{"formula": "Li8TaNb7O24", "sg": "R3, rhombohedral", "xc": "r2SCAN meta-GGA", "highest mode slope [cm-1/GPa]": 3.0, "highest mode Gruneisen parameter": 0.40, "least Gruneisen parameter of modes from 50 cm-1": -0.6, "bulk modulus [GPa]": 118}
{"formula": "Sc2InGaO6", "sg": "P-3m1, trigonal", "case": "uniaxial strain ε = -1% along [0001]", "xc": "RS-DDH", "theoretical band gap [eV]": 4.13}
{"formula": "Li2RhAl", "sg": "F-43m", "xc": "r2SCAN meta-GGA", "bulk modulus [GPa]": 87}
{"formula": "ScMn2", "sg": "Fd-3m, cubic", "xc": "HISS", "remark": "doubtful", "bulk modulus [GPa]": 32}
{"formula": "MnRhIr6", "sg": "P4/mmm, tetragonal", "xc": "r2SCAN meta-GGA", "field gradient Vzz (Mn) [×10²¹ V/m²]": -0.52, "field gradient's asymmetry (Mn)": 0.00, "quadrupole coupling size (Mn) [MHz]": 4.12, "highest NQR line (Mn) [MHz]": 1.24, "field gradient Vzz (Rh) [×10²¹ V/m²]": 0.55, "field gradient's asymmetry (Rh)": 0.00}
{"formula": "CaCu(CO3)2", "sg": "P-1", "xc": "r2SCAN meta-GGA", "magnetisation [T]": 0.11}
{"formula": "NaBaIrH6", "sg": "F-43m, cubic", "xc": "r2SCAN shifted to the HSE06 gap", "onset of direct absorption at 10 per μm [eV]": 5.40, "direct absorption at 589 nm [per μm]": 0.00, "efficiency of an ideal solar cell 0.5 μm thick by direct absorption [%]": 0.0}
{"formula": "CsCrUO6", "sg": "P21/c, monoclinic", "xc": "r2SCAN+U", "theoretical least direct gap [eV]": 1.93, "theoretical band gap with spin-orbit coupling [eV]": 1.74}
{"formula": "Rb2PbZn2S4", "sg": "C2/m, monoclinic", "xc": "r2SCAN+rVV10", "formation energy [eV per atom]": -1.05}
{"formula": "Rh6NiAl5", "sg": "Cmmm, orthorhombic", "xc": "DFT (PBEsol)", "net magnetic moment [μB per atom]": 0.07}
{"formula": "cubic perovskite BaFeO3", "xc": "r2SCAN+U", "states at the Fermi level [per eV per atom]": 0.17}
{"formula": "Sr2GeO4", "sg": "I4/mmm", "xc": "vdW-DF-C09", "theoretical smallest direct gap [eV]": 2.803}
{"formula": "TaTiAu8", "sg": "Cmmm", "xc": "PET-OMAD-S (machine-learned potential)", "lowest optical phonon at the zone centre (negative if imaginary) [cm⁻¹]": 54.97}
{"formula": "Pt3CuAl2", "sg": "P4/mmm, tetragonal", "case": "neutral missing copper atom, 24 atoms per supercell", "xc": "r2SCAN meta-GGA", "density of states within about 0.4 eV of the Fermi level [states/eV per atom]": 0.300}
{"formula": "BiScTe3", "sg": "R3m, rhombohedral", "xc": "r2SCAN with spin–orbit coupling", "remark": "The undoped crystal's own electrons and holes change the coefficient by 10 μV/K or more up to 10¹⁹ per cm³ at 300 K, up to 10¹⁹ at 600 K and up to 10²⁰ at 900 K, and the second set's often at heavier doping and lower temperature too. Those values hang on the gap, and on giving electrons and holes the same relaxation time. r2SCAN usually makes a gap too narrow. HSE06 gives these bands a gap of 0.02 eV", "undoped Seebeck coefficient (a, 900 K) [μV/K]": 11, "undoped Seebeck coefficient (c, 300 K) [μV/K]": 109, "undoped Seebeck coefficient (c, 600 K) [μV/K]": 147, "undoped Seebeck coefficient (c, 900 K) [μV/K]": 154}
{"formula": "NbOF3", "sg": "Cmcm", "xc": "r2SCAN+rVV10", "mean on site force constant (Nb) [N/m]": 623, "mean on site force constant (O) [N/m]": 253, "mean on site force constant (F) [N/m]": 151}
{"formula": "Al2Se3", "sg": "P3m1, trigonal", "case": "at 600 kelvin", "xc": "r2SCAN+rVV10", "lattice thermal conductivity within one 100 nm grain (a) [W/(m K)]": 4.1, "lattice thermal conductivity within one 100 nm grain (b) [W/(m K)]": 4.1, "lattice thermal conductivity within one 100 nm grain (c) [W/(m K)]": 0.52}
{"formula": "Sr2FePdO6", "sg": "C2/m, monoclinic", "xc": "r2SCAN+U", "formation energy [eV per atom]": -1.94}
{"formula": "ScV2Pt9", "sg": "P4/mmm", "xc": "r2SCAN meta-GGA", "quadrupole coupling size (V) [MHz]": 0.339, "highest NQR line (V) [MHz]": 0.073}
{"formula": "Zr4CuAl", "sg": "I422, tetragonal", "xc": "r2SCAN meta-GGA", "mean Bader basin volume (Zr) [Å³]": 19.6, "mean Bader basin volume (Cu) [Å³]": 21.5, "mean Bader basin volume (Al) [Å³]": 18.7}
{"formula": "In3Te4", "sg": "R-3m, rhombohedral", "xc": "r2SCAN+rVV10", "mean linear thermal expansion at 300 K [ppm/K]": 19.9, "fully quasi harmonic thermal expansion at 300 K [ppm/K]": 27.0, "mean Gruneisen parameter at 300 K": 1.36, "thermal pressure at 300 K [MPa/K]": 1.8, "zero point swelling [% of volume]": 0.31, "volume at 300 K [Å³/atom]": 31.55}
{"formula": "NdNiSi2", "sg": "Cmcm, orthorhombic", "xc": "r2SCAN meta-GGA", "root mean square Fermi speed [×10⁶ m/s]": 0.59, "coupling weighted logarithmic mean phonon energy [meV]": 22, "coupling weighted root mean square phonon energy [meV]": 26, "lambda times mean square phonon energy [meV²]": 270, "phonon energy below which half of lambda lies [meV]": 20, "highest phonon energy [meV]": 48}
{"formula": "Cu4InSn", "sg": "F-43m", "xc": "r2SCAN meta-GGA", "remark": "metallic, and in good metals electrons carry most of the heat", "electronic thermal conductivity by Wiedemann Franz at 300 K [W/(m K)]": 82, "bulk over shear modulus": 2.73, "longitudinal sound speed [km/s]": 4.31, "transverse sound speed [km/s]": 2.14, "mean sound speed [km/s]": 2.40, "Debye temperature [K]": 290, "minimum lattice thermal conductivity [W/(m K)]": 0.79}
{"formula": "ordered Hf0.5Ti0.5O2", "sg": "P-1, triclinic", "xc": "HSE06 hybrid DFT", "theoretical least direct gap [eV]": 5.10, "density [g/cm³]": 7.43, "energy above competing phases [meV/atom]": 26, "experiment": "Hf0.5Ti0.5O2 (Pbcn): density = 7.21 g/cm³"}
{"formula": "Ca3MgAu2", "sg": "Immm, orthorhombic", "xc": "r2SCAN meta-GGA", "elastic constant (C44) [GPa]": 18.7, "elastic constant (C55) [GPa]": 20.4, "elastic constant (C66) [GPa]": 28.4}
{"formula": "NaLaMn2As2O", "sg": "P4/nmm", "xc": "r2SCAN meta-GGA", "formation energy [eV per atom]": -1.55}
{"formula": "LaCo5P2", "sg": "Immm", "xc": "r2SCAN meta-GGA", "magnetisation [T]": 0.27, "spin polarisation at Fermi level [%]": -16}
{"formula": "Mg8B5N10I", "sg": "Imma, orthorhombic", "case": "iodine on the nitrogen site, Wyckoff site 16j, x = 0.14, y = 0.12, z = 0.1, optimal growth conditions for forming the defect", "xc": "r2SCAN with HSE06 band edges", "remark": "further charges may be stable", "formation energy with Fermi level in mid gap [eV]": 3.08}
{"formula": "cobalt-aluminum-iron-boron glass (41 at.% Co, 20 at.% Al, 15 at.% Fe and 24 at.% B)", "xc": "r2SCAN meta-GGA", "remark": "a learned potential made the glass; this method failed its lab check", "vibrational thermal conductivity at 300 K [W/(m K)]": 0.84}
{"formula": "Ti2Se(100) with a V(100) overlayer", "xc": "r2SCAN+rVV10", "work of separation [J/m²]": 3.44, "shortest distance across [Å]": 2.35, "contact potential [eV]": -0.0419}
{"formula": "Na2YBiSe4", "sg": "P2/m, monoclinic", "xc": "DFT (PBEsol)", "lowest optical phonon at the zone centre (negative if imaginary) [cm⁻¹]": 52.32, "mean electronic relative permittivity": 7.889, "long-wavelength refractive index (mean over directions)": 2.809}
{"formula": "La5PTe4", "sg": "I4/mmm", "xc": "r2SCAN+rVV10", "electrons per atom (filled shells, La 5d)": 2.2, "electrons per atom (filled shells, La 4f)": 0.2, "band centre from the Fermi level (filled shells, La 4f) [eV]": -2.13, "electrons per atom (filled shells, P 3p)": 3.8, "band centre from the Fermi level (filled shells, P 3p) [eV]": -2.60, "electrons per atom (filled shells, Te 5s)": 1.6}